| crystal | symmetry | method | γ_el [mJ/(mol K²)] |
|---|---|---|---|
| RhB | Immm | PBEsol+DMFT | 2.288 |
| ScFe2CP | Cmcm | PBEsol+DMFT | 7.455 |